ZnScAlO4 (Imma), evaluated at temperature T = 300 K; r2SCAN; κ_L ∥ a (within one 100 nm grain) 8.0 W/m·K; grain-interior phonon thermal conductivity parallel to b at 100 nm grain size 8.6 W/m·K; c-axis lattice thermal conductivity of a single 100 nm grain 7.6 W/m·K
UNH (R-3m); r2SCAN; interband part of Im ε(ω) at a photon energy of 3 eV 2.8; interband part of Im ε(ω) at a photon energy of 5 eV 6.3
RhSnTe4 (C2/m); r²SCAN+rVV10; free-carrier plasma energy without interband screening 2.58 eV; smallest principal value of unscreened ħω_p 1.87 eV; energy of the lowest plasmon mode 17.42 eV; solar absorptivity of the opaque material 51 %; light transmittance τ_v of a 10 nm layer 20 %; spectral extent of optical hyperbolicity 0.00 eV
TiGeVO6(1 0 0) slab (P4_2nm), terminated by 3 O over TiGeV, from the bulk band edges; r²SCAN+U; surface ionisation energy 7.34 eV
TiIr3 on 6H-SiC(0001); r2SCAN; interfacial energy γ 1.33 J/m²
Ti3Pt (Pm-3n); PBEsol+DMFT; largest persistent d-electron local moment in the paramagnet 0.199 μ_B; largest instantaneous d-shell moment m_inst 1.641 μ_B; quasiparticle mass renormalisation 1.204
Hf3Ru3GeAs2 (P-62m); r2SCAN; Hf 5d partial density of states at the Fermi level per eV per Hf atom 0.57; Ru 4d partial density of states at the Fermi level per eV per Ru atom 0.56; Ge 4s partial density of states at the Fermi level per eV per Ge atom 0.009; Ge 4p partial density of states at the Fermi level per eV per Ge atom 0.21; As 4s partial density of states at the Fermi level per eV per As atom 0.016; As 4p partial density of states at the Fermi level per eV per As atom 0.073
Al5As3Se3 (Pmm2); r²SCAN+rVV10; heat of formation -0.78 eV per atom